Simulation summary

We ran r²SCAN with spin–orbit coupling on ClO4RuTl [C2/m, no. 12] and found that its valence-band spin splitting is 0.00 meV, its spin-splitting parameter α of the valence band is 0.00 eV Å, its conduction-band spin splitting is 0.00 meV and its conduction band spin splitting parameter αc is 0.00 eV Å.
We ran r²SCAN with spin–orbit coupling on CsAgThS3 [Cmcm] and found that its valence-band spin splitting is 0.00 meV, its spin-splitting parameter α of the valence band is 0.00 eV Å, its conduction-band spin splitting is 0.00 meV and its conduction band spin splitting parameter αc is 0.00 eV Å.
When AgMgRbS2 [Cmme, no. 67] is calculated with r²SCAN with spin–orbit coupling, the valence-band spin splitting is 0.00 meV, the spin-splitting parameter α of the valence band is 0.00 eV Å, the conduction-band spin splitting is 0.00 meV and the conduction band spin splitting parameter αc is 0.00 eV Å.
When C28H14F10N4 [P-1, no. 2] is calculated with r²SCAN with spin–orbit coupling, the valence-band spin splitting is 0.00 meV, the spin-splitting parameter α of the valence band is 0.00 eV Å, the conduction-band spin splitting is 0.00 meV and the conduction band spin splitting parameter αc is 0.00 eV Å.